Computed values

1. InPdU [P-62m]: PET-OMat-S (machine-learned potential) conventional cell volume 199.5 Å³, number of atoms in the cell 9
2. Al2BiLaO6 [P4_2/mcm]: r²SCAN+D3(BJ) conventional cell volume (20 atoms) 214.1 Å³
3. Co2NiPt7Pd2 [I4mm]: DFT (PBEsol) conventional cell volume 333.7 Å³, number of formula units Z 2
4. Mg4Mo3WN8 [Imm2]: DFT (r2SCAN) conventional cell volume (32 atoms) 309.3 Å³
5. HfNaCsSe3 [Cmcm]: r²SCAN+rVV10 conventional cell volume (Z = 4) 762.7 Å³
6. Lu2Si2O7 [C2/m]: PET-OMat-S+D3(BJ) (machine-learned potential) conventional cell volume 274.5 Å³, number of atoms in the cell 22
7. Be2NiCo [P4/mmm]: DFT (r2SCAN) conventional cell volume 34.16 Å³, number of formula units Z 1
8. Hg3Zn3S4Te2 [P3m1]: DFT (PBEsol) conventional cell volume 299.9 Å³, number of atoms in the cell 12, volume per atom 24.99 Å³
9. TiZrSiGe [P2_1/m]: DFT (PBEsol) conventional cell volume 131.8 Å³, number of formula units Z 2
10. Zn2Ni5B2As [P4/mbm]: DFT (r2SCAN) conventional cell volume (Z = 2) 211.8 Å³
11. Sn4Au2NiPd [P-3m1]: DFT (PBEsol) conventional cell volume (Z = 1) 160.2 Å³, volume per atom 20.02 Å³
12. MnScRbCl6 [P312]: DFT (PBEsol) conventional cell volume 263.4 Å³, number of formula units Z 1
13. BaInH3 [Pm-3m]: DFT (PBEsol) conventional cell volume (5 atoms) 76.40 Å³
14. Nb2Ta [I4/mmm]: DFT (r2SCAN) conventional cell volume (6 atoms) 108.0 Å³
15. CsHF2 [R-3m]: r²SCAN+rVV10+SOC conventional cell volume (hexagonal axes, Z = 3) 273.5 Å³, volume per atom 22.80 Å³
16. Au8Ni [I4/mmm]: MACE-MPA-0 (machine-learned potential) conventional cell volume (Z = 2) 311.4 Å³
17. NiPtCo4 [Pmm2]: DFT (PBEsol) conventional cell volume (6 atoms) 67.86 Å³
18. Hg2Mg3Se4Te [Imm2]: DFT (r2SCAN) conventional cell volume 575.8 Å³, number of formula units Z 2
19. Y4Rh3Zn [P4/mmm]: DFT (r2SCAN) conventional cell volume 164.4 Å³, number of atoms in the cell 8
20. Pd2MgY [Fm-3m]: DFT (PBEsol) conventional cell volume 295.7 Å³, number of atoms in the cell 16
21. 1T-ZrTe2: r²SCAN+rVV10 conventional cell volume 93.09 Å³, number of formula units Z 1
22. SiGe [P3m1]: DFT-LDA conventional cell volume (8 atoms) 167.3 Å³
23. InAgOS [P2_1/c]: MACE-MPA-0 (machine-learned potential) (remark: doubtful) conventional cell volume 328.6 Å³, number of atoms in the cell 16
24. CeNi(PO4)2 [P-3m1]: r²SCAN+U conventional cell volume (Z = 1) 146.8 Å³, volume per atom 12.23 Å³
25. PtO2 [R-3m]: LDA+U conventional cell volume (hexagonal axes, Z = 3) 101.2 Å³
26. TaThN3 [Pnma]: DFT (r2SCAN) conventional cell volume (Z = 4) 262.2 Å³
27. FeLuSr2O6 [Fm-3m]: MACE-MPA-0 (machine-learned potential) (remark: not the ground state) conventional cell volume 530.4 Å³, number of atoms in the cell 40, volume per atom 13.26 Å³
28. ZnBe2Se2Te [I-4m2]: DFT (PBEsol) conventional cell volume 245.0 Å³, number of formula units Z 2, volume per atom 20.41 Å³
29. InAl3Mg2Se8 [R-3m]: hybrid DFT (HSE06) conventional cell volume (hexagonal axes) 966.9 Å³, number of atoms in the cell 42, volume per atom 23.02 Å³
30. SnLiH [P2_1/m]: vdW-DF conventional cell volume 115.8 Å³, number of atoms in the cell 6
31. Sc4SiS2 [C2/m]: DFT (r2SCAN) conventional cell volume (14 atoms) 283.1 Å³
32. PtW [Pmma]: DFT (PBEsol) conventional cell volume (4 atoms) 60.22 Å³, volume per atom 15.06 Å³